Computed values

crystal & space group & functional & remark & result \\
\hline
ordered Ta₀.₅Nb₀.₅C & R3̄m, #166 & GGA-PBEsol & - & unit cell volume (hexagonal axes, 12 atoms) 131.9 Å³ \\
MgZn₂O₃ & P3m1, #156 & rigid-ion Morse (force field) & - & conventional cell volume (Z = 1) 70.82 Å³ \\
CaMg2La & Fm-3m & DFT-LDA & - & cell volume V (Z = 4) 461.4 Å³ \\
TaRuIrCo & Pmmm & r²SCAN & - & unit cell volume 55.24 Å³; number of atoms in the cell 4 \\
AgCo₂Se₄ & Fd3̄m, #227 & r²SCAN & - & cell volume 1070 Å³; number of atoms in the cell 56 \\
β-Ga₂Se₃ & Cc, #9 & GGA-PBEsol & - & unit cell volume 489.4 Å³; number of atoms in the cell 20; volume per atom 24.47 Å³ \\
CdZn₂Se₃ & Cc, #9 & r2SCAN+rVV10 & - & unit cell volume (Z = 4) 582.0 Å³ \\
Ca₆AuAl & C2/m, #12 & PET-OMAD-S (machine-learned potential) & - & volume of the conventional unit cell (16 atoms) 513.2 Å³; volume per atom 32.07 Å³ \\
Sr2HfSnO6 & P4/mmm & GGA-PBE & - & unit cell volume (Z = 1) 141.7 Å³; volume per atom 14.17 Å³ \\
TiCo₅ & P6̄2m, #189 & mBEEF & doubtful & unit cell volume (Z = 1) 68.21 Å³ \\
NbS & P6̄m2, #187 & vdW-DF-cx & - & unit cell volume 30.84 Å³; number of formula units Z 1; volume per atom 15.42 Å³ \\
FeVMoO₇ & P1̄, #2 & r²SCAN & - & unit cell volume (20 atoms) 285.8 Å³; volume per atom 14.29 Å³ \\